| Formula | Space group | Theory | Result |
|---|---|---|---|
| Ho2TcIn | Fm-3m | a learned potential, quasi-harmonic to first order, on a structure that the potential relaxed and DFT didn't | MLIP-predicted CLTE at room temperature, averaged over the three axes 10.0 ×10⁻⁶ K⁻¹; mean linear thermal expansion coefficient from 300 to 1000 K predicted by a machine-learning potential 10.2 ×10⁻⁶ K⁻¹; Grüneisen γ (300 K, ML potential) 1.51; thermal pressure coefficient at room temperature from a machine-learning potential 2.75 MPa/K; axial thermal expansivity along a at room temperature using a machine-learned force field 10.0 ×10⁻⁶ K⁻¹; linear thermal expansion coefficient along the b axis at room temperature from a machine-learned potential 10.0 ×10⁻⁶ K⁻¹ |
| Zr5CuBi3 | No. 193 | a learned potential, quasi-harmonic to first order, on a structure that the potential relaxed and DFT didn't | MLIP-predicted CLTE at room temperature, averaged over the three axes 10.0 ×10⁻⁶ K⁻¹; mean linear thermal expansion coefficient from 300 to 1000 K predicted by a machine-learning potential 10.2 ×10⁻⁶ K⁻¹; Grüneisen γ (300 K, ML potential) 1.85; thermal pressure coefficient at room temperature from a machine-learning potential 3.45 MPa/K; axial thermal expansivity along a at room temperature using a machine-learned force field 9.3 ×10⁻⁶ K⁻¹; linear thermal expansion coefficient along the b axis at room temperature from a machine-learned potential 9.3 ×10⁻⁶ K⁻¹ |
| Li2LaSe2I | P-3m1 | a learned potential, quasi-harmonic to first order, on a structure that the potential relaxed and DFT didn't | MLIP-predicted CLTE at room temperature, averaged over the three axes 29.9 ×10⁻⁶ K⁻¹; Grüneisen γ (300 K, ML potential) 1.97; thermal pressure coefficient at room temperature from a machine-learning potential 3.04 MPa/K; axial thermal expansivity along a at room temperature using a machine-learned force field 25.9 ×10⁻⁶ K⁻¹; linear thermal expansion coefficient along the b axis at room temperature from a machine-learned potential 25.9 ×10⁻⁶ K⁻¹; linear thermal expansion coefficient α_c at room temperature calculated with a machine learning interatomic potential 37.8 ×10⁻⁶ K⁻¹ |
| Gd2Ni3B6 | No. 65 | a learned potential, quasi-harmonic to first order, on a structure that the potential relaxed and DFT didn't | MLIP-predicted CLTE at room temperature, averaged over the three axes 8.1 ×10⁻⁶ K⁻¹; mean linear thermal expansion coefficient from 300 to 1000 K predicted by a machine-learning potential 9.6 ×10⁻⁶ K⁻¹; Grüneisen γ (300 K, ML potential) 1.51; thermal pressure coefficient at room temperature from a machine-learning potential 4.34 MPa/K; axial thermal expansivity along a at room temperature using a machine-learned force field 4.7 ×10⁻⁶ K⁻¹; linear thermal expansion coefficient along the b axis at room temperature from a machine-learned potential 7.2 ×10⁻⁶ K⁻¹ |